When KIn2I3 (I4/mmm) is calculated with r2SCAN+rVV10, the electron mass (in the ab plane) is 0.27 m_e and the electron mass (along c) is 1.3 m_e.
We ran r2SCAN on Gd2HfS5 (Pnma) and found that its electron mass (along b) is 0.60 m_e, its electron mass (along c) is 1.0 m_e and its electron mass (along a) is 1.3 m_e.
When ordered ZnI0.5Cl1.5 (Pmm2) is calculated with r2SCAN+rVV10, the electron mass (along b) is 0.33 m_e, the electron mass (along a) is 0.39 m_e and the electron mass (along c) is 0.40 m_e.
We ran r2SCAN on Be2SeS (I-42d) and found that its electron mass (in the ab plane) is 0.35 m_e and its electron mass (along c) is 0.39 m_e.
We ran r2SCAN on pseudo-hollandite RbCr5Se8 and found that its electron mass (at 21° from [101]) is 0.80 m_e, its electron mass (along b) is 1.6 m_e and its electron mass (at 19° from [10−1]) is 7.1 m_e.
When Pr2O2(CN2) (P-3m1) is calculated with r2SCAN, the electron mass (in the ab plane) is 0.82 m_e and the electron mass (along c) is 3.5 m_e.
We ran r2SCAN on Cu2GaBS4 (I-4) and found that its electron mass (in the ab plane) is 0.40 m_e and its electron mass (along c) is 0.54 m_e.
When Cd3GeCl8 (R-3m) is calculated with r2SCAN+rVV10, the electron mass (in the ab plane) is 0.42 m_e and the electron mass (along c) is 0.51 m_e.
When Rb3PaS8 (I-42m) is calculated with r2SCAN+rVV10, the electron mass (in the ab plane) is 11 m_e and the electron mass (along c) is 14 m_e.
We ran r2SCAN on Li2NpMo2O10 (P-1) and found that its electron mass (along b) is 1.8 m_e and its electron mass (at 15° from [10−1]) is 49 m_e.
We ran r2SCAN on NdTbCu2O2Se2 (P4mm) and found that its electron mass (in the ab plane) is 0.26 m_e and its electron mass (along c) is 0.42 m_e.
We ran r2SCAN on Sr2LaCu2GaO7 (Ima2) and found that its electron mass (along c) is 0.65 m_e, its electron mass (along b) is 0.66 m_e and its electron mass (along a) is 26 m_e.
When V2O4(OH) (C2/m) is calculated with r2SCAN+U, the electron mass (along b) is 0.55 m_e, the electron mass (at 3° from a) is 6.0 m_e and the electron mass (at 3° from the normal to the ab plane) is 23 m_e.
We ran r2SCAN on LiTiF5 (C2/c) and found that its electron mass (along c) is 2.1 m_e.
We ran r2SCAN+rVV10 on CrTeCl (P3m1) and found that its electron mass (in the ab plane) is 1.5 m_e.
When MnC10O2N8H8 (P-1) is calculated with r2SCAN+rVV10, the electron mass (at 3° from [01−1]) is 1.1 m_e, the electron mass (at 6° from the normal to the bc plane) is 4.9 m_e and the electron mass (at 9° from [011]) is 36 m_e.
We ran r2SCAN+rVV10 on Pb2Zr3S8 (C2/m) and found that its electron mass (along b) is 0.44 m_e, its electron mass (at 12° from a) is 0.46 m_e and its electron mass (at 12° from the normal to the ab plane) is 4.1 m_e.
We ran r2SCAN+rVV10 on C12H12BIN2O3 (P-1) and found that its electron mass (at 3° from a) is 1.9 m_e and its electron mass (at 9° from c) is 3.7 m_e.
When CdRhIO6 (P-31c) is calculated with r2SCAN, the electron mass (in the ab plane) is 0.64 m_e and the electron mass (along c) is 0.44 m_e.
When C3H8CuN2O4 (P21/c) is calculated with r2SCAN+rVV10, the electron mass (at 7° from a) is 28 m_e.
We ran r2SCAN+U on KFeP2O7 (P21/c) and found that its electron mass (at 4° from [101]) is 22 m_e.
We ran r2SCAN+U on WP4O12 (C2/c) and found that its electron mass (along a) is 6.5 m_e and its electron mass (along b) is 26 m_e.
When BaSi6N8 (Imm2) is calculated with r2SCAN, the electron mass (along a) is 1.1 m_e, the electron mass (along b) is 1.2 m_e and the electron mass (along c) is 2.0 m_e.
We ran r2SCAN on LiPaN2 (I4_1/amd) and found that its electron mass (in the ab plane) is 3.4 m_e and its electron mass (along c) is 14 m_e.
We ran r2SCAN+rVV10 on Rb5N2I4 (P2/m) and found that its electron mass (along b) is 1.8 m_e, its electron mass (at 9° from c) is 9.6 m_e and its electron mass (at 9° from the normal to the bc plane) is 45 m_e.
We ran r2SCAN on CsTl2F7 (Cmmm) and found that its electron mass (along a) is 0.37 m_e, its electron mass (along c) is 0.45 m_e and its electron mass (along b) is 0.50 m_e.
We ran r2SCAN+rVV10 on K2TcBr5Cl (I4mm) and found that its electron mass (in the ab plane) is 2.2 m_e and its electron mass (along c) is 1.2 m_e.
We ran r2SCAN on K3MnN3 (C2/m) and found that its electron mass (at 15° from [101]) is 2.1 m_e, its electron mass (at 8° from [10−1]) is 3.1 m_e and its electron mass (along b) is 7.0 m_e.
When Na8Bi2Te (Immm) is calculated with r2SCAN+rVV10, the electron mass (along a) is 0.087 m_e, the electron mass (along b) is 0.087 m_e and the electron mass (along c) is 0.11 m_e.
When Sr2PaO4 (Pbam) is calculated with r2SCAN, the electron mass (along a) is 0.60 m_e, the electron mass (along b) is 0.78 m_e and the electron mass (along c) is 0.82 m_e.
When ZnFe2V3O11 (P-1) is calculated with r2SCAN+U, the electron mass (at 3° from a) is 19 m_e and the electron mass (at 13° from the normal to the ac plane) is 41 m_e.
We ran r2SCAN+rVV10 on NaMnScTe3 (Cmcm) and found that its electron mass (along a) is 0.83 m_e, its electron mass (along c) is 1.6 m_e and its electron mass (along b) is 3.5 m_e.